First-principles data

Compound, Space group, Case, Method, Remark, Result
Ca2AuGa, Amm2, -, PET-OMAD-S (machine-learned potential), -, B_0 42 GPa
Al8In7Cu16BSe16S16, "P1, #1", -, r2SCANh, -, calculated energy gap including spin-orbit interaction 1.74 eV; D_calc 4.77 g/cm3; ΔE vs. competing phases 48 meV atom⁻¹
CaTiSiO5 (calcium titanium silicate), "C2/c, #15", electron carriers, HSE06 + spin-orbit coupling, -, Seebeck coefficient α for a doping density of 1e+18/cm³ at 600 K -765 uV/K; Seebeck coefficient α for a doping density of 1e+19/cm³ at 600 K -567 uV/K; Seebeck coefficient α for a doping density of 1e+20/cm³ at 600 K -371 uV/K; Seebeck coefficient α for a doping density of 1e+21/cm³ at 600 K -191 uV/K
Al2CS, I-42d, interstitial S, r2SCAN with HSE06 band edges, -, no. of unpaired electrons for defect charge +1 1; no. of unpaired electrons for defect charge 0 0.00
Ag2Pd3Mn, "Cmmm, #65", -, r2SCAN meta-GGA, -, E_form -0.24 eV atom⁻¹
Al4MgLa, "P6/mmm, #191", -, r2SCAN meta-GGA, "metallic, and in good metals electrons carry most of the heat", ratio of bulk to shear moduli (K/G) 1.67; longitudinal wave speed c_L 5.85 km s⁻¹; shear wave velocity 3.38 km s⁻¹; average sound velocity 3.75 km s⁻¹; Debye temperature 403 K; glass limit of κ_lat 0.91 W/m-K
BaCr2VO6, Cmcm, temperature: 300, "Boltzmann equation in PET-OMat, on a structure that the potential relaxed and DFT didn't", without scattering by spins, "lattice contribution to the thermal conductivity along b at 300 K (Boltzmann transport, ML interatomic potential) 8.82 W/m-K; c-axis lattice thermal conductivity at 300 K from the Boltzmann transport equation with a machine-learned potential 3.96 W/m-K"
Ni2PbTl3F9, "P-3m1, #164", -, r2SCAN+U, -, magnetization M 0.00 Bohr magnetons per atom
SnAg8Mg2, "C2/m, #12", -, r2SCAN meta-GGA, -, unscreened Drude plasma energy 6.49 eV; smallest principal Drude plasma energy ħω_p 6.08 eV; lowest plasmon energy ħω_pl 8.03 eV; negative of the ratio of the real to the imaginary part of the permittivity at 633 nm 1.7; fraction of incident sunlight absorbed by an opaque specimen 19 %; light transmittance τ_v of a 10 nm layer 32 %
FeV3(2 1 0) surface, "Pm-3n, #223", spin-unpolarized, DFT (PBEsol), -, surface energy 3.29 J/m^2
Bi2GaBa, "Cmcm, #63", -, "r2SCAN, from the optical spectrum", -, intraband plasma frequency 4.00 eV
AlRh2Y2, "C2/c, #15", -, r2SCAN meta-GGA, -, elastic tensor component C46 5.2 GPa
MnCO7S, "P2_1/m, #11", -, r2SCAN+U+rVV10, has imaginary modes, phonon ω_min (imaginary modes negative) -83 cm^-1; maximum phonon frequency 1782 cm^-1; frequency of the highest longitudinal optical (LO) mode at the Γ point 1770 cm^-1
NbF4 (niobium tetrafluoride), "I4/mmm, #139", -, r2SCAN+rVV10, -, one-dimensional rms displacement of Nb atoms at 298 K 0.085 angstrom; one-dimensional rms displacement of F atoms at 298 K 0.132 angstrom
Au2Cu2Ge, "C2/m, #12", -, HSE06 hybrid DFT, -, calculated band gap E_g 0.00 eV
1:2 ordered perovskite barium magnesium niobate (11-20)/monoclinic zinc tungstate (110) stack, -, -, r2SCAN+rVV10, -, ideal work of separation 1.48 J/m^2; shortest film–substrate distance 1.79 angstrom; interfacial dipole shift -1.04 eV